{"formula": "NdAlGe", "sg": "I41md", "xc": "PBEsol, harmonic", "vibrational entropy at 298 K (PBEsol) [J/(mol K)]": 99.3, "PBEsol-calculated frequency of the lowest-lying cell-doubling phonon (negative for an unstable mode) [1/cm]": 62, "GGA-PBEsol frequency of the top Gamma-point phonon excluding the LO shift [1/cm]": 381, "average phonon frequency (PBEsol) [1/cm]": 182, "PBEsol zero-point energy [meV/atom]": 33.8, "top-to-bottom frequency ratio of the lowest-lying gap in the PBEsol phonon spectrum (1 when there is no gap)": 1.65}